DFT results

stannite Cu2HgSnTe4 | r2SCAN+rVV10 | unit cell volume 475.7 Å³ | number of formula units Z 2